Computed values

## rock-salt magnesium telluride
PBE results
unit cell volume: 213.0 Å³
number of atoms in the cell: 8
volume per atom: 26.63 Å³

## ScHf2Zr4 (R-3m)
PET-OMAD-S (machine-learned potential) results
unit cell volume (hexagonal axes, 21 atoms): 469.3 Å³
volume per atom: 22.35 Å³

## YAg3OBr3Cl (P4/nmm)
r2SCAN results
unit cell volume: 404.5 Å³
number of atoms in the cell: 18

## ScGaWO6 (P-31c)
PBEsol results
unit cell volume (18 atoms): 193.8 Å³
volume per atom: 10.77 Å³

## PtCoNi14 (Amm2)
PBEsol results
unit cell volume (Z = 2): 343.9 Å³

## Cd4PI5 (Pmm2)
r2SCAN+rVV10 results
unit cell volume (10 atoms): 368.4 Å³

## CsDyCdSe3 (Cmcm)
HSE06+D3 results
unit cell volume: 710.9 Å³
number of formula units Z: 4

## RbCaBr3 (Pm-3m)
LDA results
unit cell volume: 169.2 Å³
number of formula units Z: 1

## cubic strontium cobaltite
PET-OMat-S (machine-learned potential) results
unit cell volume (5 atoms): 57.60 Å³

## Ca2PtAu (Amm2)
PET-OMat-S (machine-learned potential) results
unit cell volume (8 atoms): 195.9 Å³
volume per atom: 24.48 Å³

## IrAsP (P21/c)
r2SCAN results
unit cell volume: 197.5 Å³
number of atoms in the cell: 12

## RuGe2 (Fm-3m)
MACE-MPA-0 (machine-learned potential) results
unit cell volume (Z = 4): 205.3 Å³

## lonsdaleite (carbon) (P63/mmc)
GFN1-xTB (tight binding) results
unit cell volume (4 atoms): 22.32 Å³
volume per atom: 5.580 Å³

## SnGe2O6 (P42/mnm)
HSE06 results
unit cell volume: 182.7 Å³
number of atoms in the cell: 18
volume per atom: 10.15 Å³

## In2GaNAs2 (Imm2)
PBEsol results
unit cell volume: 258.1 Å³
number of formula units Z: 2

## UNiC2 (P4/nmm)
MACE-MPA-0 (machine-learned potential) results
unit cell volume: 88.36 Å³
number of atoms in the cell: 8

## HfTeS4 (C2/m)
r2SCAN+D3(BJ) results
unit cell volume (Z = 2): 282.9 Å³

## ordered Mg0.375Zn0.625S (R3m)
MACE-MPA-0 (machine-learned potential) results
unit cell volume (hexagonal axes, 48 atoms): 1024 Å³

## Fe2Co2Cu5Au3 (Cm)
PBEsol results
unit cell volume: 306.5 Å³
number of atoms in the cell: 24

## Hf5Nb3 (Pmmn)
r2SCAN results
unit cell volume (80 atoms): 1660 Å³

## AgCu2AsTe4 (I-42m)
r2SCAN results
unit cell volume: 448.3 Å³
number of atoms in the cell: 16
volume per atom: 28.02 Å³

## MAX-phase Cr2CGe
PBE results
unit cell volume (8 atoms): 89.63 Å³

## Pb2SSe (R-3m)
PBE results
unit cell volume (hexagonal axes, 12 atoms): 341.7 Å³
volume per atom: 28.47 Å³

## GaBP2 (P3m1)
WC results
unit cell volume: 62.70 Å³
number of formula units Z: 1
volume per atom: 15.67 Å³